Simulation summary

formula; space group; functional; result
CuIrS₄; Cmmm, #65; PBEsol; "volume of the unit cell 207.4 Å³; number of atoms in the cell 12"
zinc-blende boron monophosphide; -; revPBE; "unit cell volume 95.64 Å³; number of formula units Z 4"
Mo₃Li₃Na₄O₁₂Cl; P-43n, #218; r²SCAN; volume of the conventional unit cell (Z = 2) 807.3 Å³
GaCuHf; Pnma, #62; r²SCAN; "unit cell volume 190.3 Å³; number of formula units Z 4; volume per atom 15.85 Å³"
SnHgPb₂S₄; Pmm2, #25; PET-OMAD-S (machine-learned potential); cell volume V (8 atoms) 189.8 Å³
GaNaAsH; P6₃mc, #186; r²SCAN; "cell volume V 148.1 Å³; number of formula units Z 2"
InAu₆Sb; P4/mmm, #123; r²SCAN; unit-cell volume (Z = 1) 151.8 Å³
Co₆MgGe₆; P6/mmm, #191; PET-OMat-S (machine-learned potential); "unit cell volume 171.8 Å³; number of formula units Z 1"
Zn₂UP₂O₁₀; C2/m, #12; PET-OMat-S (machine-learned potential); cell volume (30 atoms) 398.3 Å³
SnAg₃P₇; P2₁/m, #11; PBEsol; "cell volume V 428.0 Å³; number of atoms in the cell 22"
rock-salt lutetium monobismuthide; -; PBEsol; "unit-cell volume 230.6 Å³; number of formula units Z 4"
In₄Te₂SeS; Fmm2, #42; PBEsol; "cell volume V 899.9 Å³; number of formula units Z 4"